Au3SnP7 (P2_1/m)
functional: r²SCAN
vibrational entropy (50 K): 47 J/(mol K)
vibrational entropy (100 K): 120 J/(mol K)
vibrational entropy (200 K): 241 J/(mol K)
vibrational entropy (298 K): 331 J/(mol K)
vibrational entropy (600 K): 509 J/(mol K)
vibrational entropy (1000 K): 647 J/(mol K)

Hf3TaC4 (R-3m)
functional: r²SCAN
energy above hull: 10 meV/atom
cohesive energy: 8.20 eV/atom
states at Fermi level: 0.20 per eV per atom
unenhanced Sommerfeld coefficient: 3.84 mJ/(mol K²)
density: 13.11 g/cm³
formation energy with spin-orbit coupling: -1.009 eV/atom

A15 vanadium-gallium (V3Ga), +3% biaxial strain in the (001) plane
functional: PBEsol+DMFT
electronic heat capacity coefficient γ: 19.764 mJ/(mol K²)
measured: unstrained V3Ga (A15, Pm-3n): Sommerfeld coefficient = 96 mJ/(mol K²)

beta-FeB (Pnma)
functional: PBEsol+DMFT
electronic heat capacity coefficient γ: 20.04 mJ/(mol K²)
measured: Sommerfeld coefficient = 10.33 mJ/(mol K²)

GdPd2Si2 (I4/mmm)
functional: r²SCAN
isochoric heat capacity (50 K): 37.0 J/(mol K)
isochoric heat capacity (100 K): 74.0 J/(mol K)
isochoric heat capacity (200 K): 104.5 J/(mol K)
isochoric heat capacity (298 K): 114.5 J/(mol K)
isochoric heat capacity (600 K): 122.0 J/(mol K)
isochoric heat capacity (1000 K): 123.5 J/(mol K)

Ca2RuH6 (Fm-3m)
functional: GGA-PBEsol
lowest optical phonon at the zone centre (negative if imaginary): 188.3 cm⁻¹
mean linear thermal expansion coefficient at 300 K: 15.48 10⁻⁶/K
mean Grüneisen parameter at 300 K: 1.406
heat capacity at constant pressure at 300 K: 112.23 J/(mol K)
entropy at 298.15 K: 107.91 J/(mol K)

terbium metaborate (TbB3O6) (Pbcn)
functional: r²SCAN, quasi-harmonic to first order, at constant pressure, with the electrons' part, if any
heat capacity at constant pressure at 300 K by r2SCAN: 141 J/(mol K)

PrIr2B2 (Fddd)
functional: r²SCAN
remark: 4f levels left out
energy above hull: 0.0 meV/atom
states at Fermi level: 0.40 per eV per atom
unenhanced Sommerfeld coefficient: 4.70 mJ/(mol K²)
density: 11.99 g/cm³
formation energy with spin-orbit coupling: -0.808 eV/atom

VCoAs (Pnma), (001) face, 3.4 Å film
functional: PBEsol+DMFT
electronic heat capacity coefficient γ: 17.280 mJ/(mol K²)

TaCo2Te3 (P2_1/m)
functional: PBEsol+DMFT
electronic heat capacity coefficient γ: 32.124 mJ/(mol K²)

FeSO3 (R-3)
functional: r²SCAN+U
isochoric heat capacity (50 K): 14.5 J/(mol K)
isochoric heat capacity (100 K): 41.0 J/(mol K)
isochoric heat capacity (200 K): 72.0 J/(mol K)
isochoric heat capacity (298 K): 89.5 J/(mol K)
isochoric heat capacity (600 K): 112.0 J/(mol K)
isochoric heat capacity (1000 K): 119.5 J/(mol K)

LaY2Pd2 (P4/mbm)
functional: r²SCAN
energy above hull: 82 meV/atom
cohesive energy: 4.73 eV/atom
states at Fermi level: 1.14 per eV per atom
unenhanced Sommerfeld coefficient: 13.45 mJ/(mol K²)
density: 7.04 g/cm³